Calculations on intermetallic Zr2CuGa3 [Cm, no. 8] with r2SCAN yield a r²SCAN adhesion energy per unit area on magnesium (0001) of 1.78 J m⁻².
With r2SCAN, we obtain for intermetallic Zr6ZnTl [P4/mmm, no. 123] a r²SCAN adhesion energy per unit area on magnesium (0001) of 2.10 J m⁻², a r2SCAN interface energy with Mg(0001) of 0.15 J m⁻² and an adhesion-to-cohesion ratio for contact with magnesium (0001) at the r²SCAN level of 1.721.